First-principles data

[r2SCAN] Ni₃Pd₃Pt₂ in Immm: mean Bader basin volume (Ni) = 10.8 Å³, mean Bader basin volume (Pd) = 14.8 Å³, mean Bader basin volume (Pt) = 16.1 Å³